Computed values

| Compound | Space group | System | measured | Theory | Result |
|---|---|---|---|---|---|
| TlMnVSe3 | Cmcm | - | - | r²SCAN | N_6s(EF) of Tl in states/(eV·Tl atom) 0.024; N_6p(EF) of Tl in states/(eV·Tl atom) 0.024; N_3d(EF) of Mn in states/(eV·Mn atom) 0.18; N_3d(EF) of V in states/(eV·V atom) 0.45; N_4p(EF) of Se in states/(eV·Se atom) 0.20 |
| KNaMnBr4 | P21/m | - | - | r2SCAN+U+rVV10 | conduction-band effective mass 3° off the bc-plane normal 0.41 mₑ; electron effective mass me* along the b direction 0.42 mₑ; conduction-band effective mass at 3° from the c axis 0.47 mₑ |
| GaAs0.4375P0.4375Sb0.125/Ga0.125In0.875P, pseudomorphic on GaAs(001) | - | - | - | HSE06+SOC | conduction band discontinuity ΔEc (positive if higher in Ga0.125In0.875P) -0.343 eV; valence band discontinuity ΔEv (positive if higher in GaAs0.4375P0.4375Sb0.125) 0.344 eV; computed Eg(GaAs0.4375P0.4375Sb0.125) 1.49 eV; computed Eg(In0.875Ga0.125P) 1.49 eV |
| MnPtO3 | R-3 | - | - | r²SCAN | conduction-band effective mass 2.08 mₑ |
| CuGaMo2O8 | C2/c | - | - | r2SCAN shifted to the HSE06 gap | n∞ 3.06; electronic contribution to the dielectric constant 9.35; n at 589 nm 3.48; birefringence in the long-wavelength limit 0.443; optical anisotropy Δn (589 nm) 0.966; direct optical absorption onset E_onset at 1 μm⁻¹ 1.45 eV |
| Sr2Ag4Sn3Sb | P-4m2 | - | - | r²SCAN | enthalpy of formation -0.37 eV atom⁻¹ |
| TeSe5 | C2 | - | - | r2SCAN and r2SCAN+rVV10 | largest linear electro-optic coefficient 15.8 pm/V; max. electro-optic FOM (n³r) 566 pm/V; largest electro-optic n³r normalised to the permittivity along the field 39.7 pm/V |
| CaBi2O3(TeO3) | R3 | - | - | r²SCAN | bulk modulus B 43 GPa |
| MgIr6Al5 | Immm | - | - | r²SCAN | imaginary dielectric function ε2 (interband only) at 0.5 eV 16; imaginary dielectric function ε2 (interband only) at 0.75 eV 18; imaginary dielectric function ε2 (interband only) at 1 eV 16; imaginary dielectric function ε2 (interband only) at 1.25 eV 18; imaginary dielectric function ε2 (interband only) at 1.5 eV 18; imaginary dielectric function ε2 (interband only) at 2 eV 14 |
| BaS3O9 | P21 | - | - | r²SCAN | wavenumber ν̃ of the most intense IR line 1286 cm⁻¹; infrared intensity IIR of the strongest IR-active phonon 762 km/mol; ΣI_IR 6357 km/mol; highest LO frequency of the IR-active modes 1346 cm⁻¹ |
| InGa2N3 (110) | Cmc21 | terminated by InGaN over N, from the bulk band edges | - | r²SCAN | surface electron affinity 4.19 eV |
| NiPtF6 | R-3 | - | saturation moment per atom 0.136 μB (LiSbF6 type, 4.2 K, magnetization vs 1/H) | B1WC | net magnetic moment μ 0.25 μB/atom |